Task: estimate the r²SCAN result for MnCu₂SiS₃Se (Cm, No. 8).
Answer: unit cell volume (16 atoms) 305.7 Å³ and volume per atom 19.11 Å³

Task: estimate the PET-OMAD-S (machine-learned potential) result for InKCs₂BrCl₃ (Pm, No. 6).
Answer: unit cell volume 292.6 Å³, number of atoms in the cell 8 and volume per atom 36.57 Å³

Task: estimate the GGA-PBE result for RuCo₂Si₆ (P-3m1, No. 164).
Answer: unit cell volume 122.1 Å³ and number of atoms in the cell 9

Task: estimate the r²SCAN result for CrTi2N4 (Fd-3m).
Answer: unit cell volume 585.2 Å³, number of formula units Z 8 and volume per atom 10.45 Å³